| Crystal | Space group | Theory | Result |
|---|---|---|---|
| Cl4 Cr1 In2 | I4/mmm | r2SCAN+U+rVV10 | energy above the hull (EAH) 42 meV per atom; density of states at the Fermi level 0.10 per eV per atom; γ_bare 1.68 mJ/(mol K²); density 3.71 g/cc |
| Rh2AuSn4 | R-3m | r2SCAN meta-GGA | energy above the hull (EAH) 8 meV per atom; E_coh 4.27 eV/atom; density of states at the Fermi level 0.38 per eV per atom; γ_bare 6.23 mJ/(mol K²); density 9.93 g/cc; formation energy E_f calculated with spin–orbit coupling (SOC) -0.357 eV/atom |
| YPt4CuGa2 | R-3m | r2SCAN meta-GGA | energy above the hull (EAH) 84 meV per atom; E_coh 5.32 eV/atom; density of states at the Fermi level 0.35 per eV per atom; γ_bare 6.56 mJ/(mol K²); density 13.4 g/cc; formation energy E_f calculated with spin–orbit coupling (SOC) -0.735 eV/atom |
| CmZr2F12 | C2/m | r2SCAN meta-GGA | energy above the hull (EAH) 15 meV per atom; E_coh 5.54 eV/atom; density of states at the Fermi level 0.35 per eV per atom; γ_bare 0.99 ×10⁻⁴ k_B/K per atom; density 5.50 g/cc; net magnetisation 6 μB per formula unit |
| B2 O4 Yb1 | Pbcn | r2SCAN meta-GGA | energy above the hull (EAH) 30 meV per atom; E_coh 6.53 eV/atom; density of states at the Fermi level 0.09 per eV per atom; γ_bare 1.54 mJ/(mol K²); density 5.50 g/cc; formation energy E_f calculated with spin–orbit coupling (SOC) -2.830 eV/atom |
| Ag10 In1 Mg6 | P-31m | r2SCAN meta-GGA | energy above the hull (EAH) 66 meV per atom; E_coh 2.54 eV/atom; density of states at the Fermi level 0.31 per eV per atom; γ_bare 12.2 mJ/(mol K²); density 7.09 g/cc |
| Au10 Ca1 In1 | Pmmm | r2SCAN meta-GGA | energy above the hull (EAH) 54 meV per atom; E_coh 3.45 eV/atom; density of states at the Fermi level 0.33 per eV per atom; γ_bare 9.2 mJ/(mol K²); density 14.25 g/cc; formation energy E_f calculated with spin–orbit coupling (SOC) -0.225 eV/atom |
| Mn3 Ni1 Rh12 | P4/mmm | r2SCAN meta-GGA | energy above the hull (EAH) 21 meV per atom; E_coh 5.13 eV/atom; density of states at the Fermi level 1.10 per eV per atom; γ_bare 41.6 mJ/(mol K²); density 11.16 g/cc |
| Ac1 Co1 O6 Ru1 | P312 | r2SCAN+U | energy above the hull (EAH) 10 meV per atom; density of states at the Fermi level 0.41 per eV per atom; γ_bare 8.73 mJ/(mol K²); density 6.81 g/cc; formation energy E_f calculated with spin–orbit coupling (SOC) -1.901 eV/atom |
| BaNi2SbAs | P4/nmm | r2SCAN meta-GGA | energy above the hull (EAH) 93 meV per atom; E_coh 3.96 eV/atom; density of states at the Fermi level 0.67 per eV per atom; γ_bare 7.85 mJ/(mol K²); density 7.31 g/cc; formation energy E_f calculated with spin–orbit coupling (SOC) -0.613 eV/atom |
| Co1 Mg2 Y1 | Cmcm | r2SCAN meta-GGA | energy above the hull (EAH) 96 meV per atom; E_coh 3.08 eV/atom; density of states at the Fermi level 0.42 per eV per atom; γ_bare 3.96 mJ/(mol K²); density 3.87 g/cc |
| Si4 Ta2 V3 | P21/c | r2SCAN meta-GGA | energy above the hull (EAH) 12 meV per atom; E_coh 6.00 eV/atom; density of states at the Fermi level 0.62 per eV per atom; γ_bare 13.14 mJ/(mol K²); density 8.37 g/cc; formation energy E_f calculated with spin–orbit coupling (SOC) -0.600 eV/atom |
| As1 Ge1 La4 Se2 | P2/m | r2SCAN+rVV10 | energy above the hull (EAH) 2 meV per atom; E_coh 5.59 eV/atom; density of states at the Fermi level 0.27 per eV per atom; γ_bare 5.12 mJ/(mol K²); density 6.11 g/cc |
| La1 Mn2 Rh3 | P6/mmm | r2SCAN meta-GGA | energy above the hull (EAH) 78 meV per atom; E_coh 4.93 eV/atom; density of states at the Fermi level 0.61 per eV per atom; γ_bare 8.64 mJ/(mol K²); density 8.78 g/cc |
| NbAg4Zn5 | P4/mmm | r2SCAN meta-GGA | energy above the hull (EAH) 53 meV per atom; E_coh 2.58 eV/atom; density of states at the Fermi level 0.30 per eV per atom; γ_bare 7.2 mJ/(mol K²); density 9.06 g/cc |
| Hf6 In2 Pt1 | P-62m | r2SCAN meta-GGA | energy above the hull (EAH) 0.0 meV per atom; E_coh 5.84 eV/atom; density of states at the Fermi level 0.72 per eV per atom; γ_bare 15.30 mJ/(mol K²); density 12.89 g/cc; formation energy E_f calculated with spin–orbit coupling (SOC) -0.438 eV/atom |
| Hf5 Pd1 Rh6 | Immm | r2SCAN meta-GGA | energy above the hull (EAH) 13 meV per atom; E_coh 6.64 eV/atom; density of states at the Fermi level 0.45 per eV per atom; γ_bare 12.6 mJ/(mol K²); density 13.45 g/cc; formation energy E_f calculated with spin–orbit coupling (SOC) -0.932 eV/atom |
| K2 O12 Os3 U1 | C2 | r2SCAN meta-GGA | energy above the hull (EAH) 23 meV per atom; E_coh 5.44 eV/atom; density of states at the Fermi level 0.35 per eV per atom; γ_bare 14.9 mJ/(mol K²); density 6.46 g/cc; formation energy E_f calculated with spin–orbit coupling (SOC) -1.818 eV/atom |
| Au6 In1 Zn8 | R-3 | r2SCAN meta-GGA | energy above the hull (EAH) 22 meV per atom; E_coh 2.51 eV/atom; density of states at the Fermi level 0.30 per eV per atom; γ_bare 10.5 mJ/(mol K²); density 11.32 g/cc; formation energy E_f calculated with spin–orbit coupling (SOC) -0.213 eV/atom |
| C4 Cr16 Si1 | C2/m | r2SCAN meta-GGA | energy above the hull (EAH) 102 meV per atom; E_coh 4.26 eV/atom; density of states at the Fermi level 0.58 per eV per atom; γ_bare 29.0 mJ/(mol K²); density 6.66 g/cc |
| Co1 La1 | P63/mmc | r2SCAN meta-GGA | energy above the hull (EAH) 0.0 meV per atom; E_coh 4.40 eV/atom; density of states at the Fermi level 0.49 per eV per atom; γ_bare 2.32 mJ/(mol K²); density 7.02 g/cc |
| YbNbF7 | P21/m | r2SCAN meta-GGA | energy above the hull (EAH) 0.0 meV per atom; E_coh 5.31 eV/atom; density of states at the Fermi level 0.81 per eV per atom; γ_bare 17.19 mJ/(mol K²); density 4.80 g/cc; formation energy E_f calculated with spin–orbit coupling (SOC) -3.697 eV/atom |
| NiInSn | F-43m | r2SCAN meta-GGA | energy above the hull (EAH) 0.0 meV per atom; E_coh 3.64 eV/atom; density of states at the Fermi level 0.34 per eV per atom; γ_bare 2.37 mJ/(mol K²); density 8.27 g/cc; formation energy E_f calculated with spin–orbit coupling (SOC) -0.198 eV/atom |
| K2Cr2TiTe6 | C2/m | r2SCAN+rVV10 | energy above the hull (EAH) 17 meV per atom; E_coh 3.46 eV/atom; density of states at the Fermi level 0.08 per eV per atom; γ_bare 2.1 mJ/(mol K²); density 4.85 g/cc; formation energy E_f calculated with spin–orbit coupling (SOC) -0.795 eV/atom |